Task: estimate the PBEsol result for AlGa$_{3}$P$_{2}$As$_{2}$ (Cm, No. 8).
Answer: volume of the unit cell (16 atoms) 342.9 Å³ and volume per atom 21.43 Å³

Q: What does r²SCAN give for Y3Zn7Ga4 (C2/m)?
A: The volume of the unit cell (28 atoms) is 495.6 Å³.

Q: What does r²SCAN give for AuAg$_{3}$Sn$_{4}$ (Pmma, No. 51)?
A: The volume of the unit cell is 369.9 Å³ and the number of atoms in the cell is 16.

Task: estimate the rev-vdW-DF2 result for CoCl$_{3}$ (P6$_{3}$/mcm, No. 193).
Answer: volume of the unit cell 169.2 Å³, number of atoms in the cell 8 and volume per atom 21.15 Å³

Q: What does r²SCAN+rVV10+SOC give for Cd4Cl3FAt4 (I-42m)?
A: The volume of the unit cell (Z = 2) is 690.8 Å³.

Q: What does HSE06+D3(BJ) give for WTiMoS$_{6}$ (P3m1, No. 156)?
A: The volume of the unit cell is 152.8 Å³ and the number of formula units Z is 1.

Task: estimate the PBE result for Gd$_{2}$CS (P6$_{3}$/mmc, No. 194).
Answer: volume of the unit cell 159.9 Å³ and number of atoms in the cell 8

Task: estimate the RPBE result for B1 RbF.
Answer: volume of the unit cell 207.8 Å³ and number of atoms in the cell 8

Q: What does PBE give for In$_{6}$Al$_{2}$N$_{7}$P (Cm, No. 8)?
A: The volume of the unit cell (Z = 2) is 502.9 Å³.

Task: estimate the MACE-MPA-0 (machine-learned potential) result for AuIn$_{3}$P$_{2}$Se$_{2}$ (P$\bar{4}$m2, No. 115).
Answer: volume of the unit cell 221.0 Å³, number of formula units Z 1 and volume per atom 27.63 Å³

Q: What does PET-OMat-S (machine-learned potential) give for FeNO$_{4}$ (C2, No. 5)?
A: The volume of the unit cell is 150.8 Å³, the number of atoms in the cell is 12 and the volume per atom is 12.57 Å³.

Q: What does PBE+D3(BJ) give for Hf$_{3}$Zr$_{2}$Se$_{6}$Te$_{4}$ (P3m1, No. 156)?
A: The volume of the unit cell (15 atoms) is 388.5 Å³.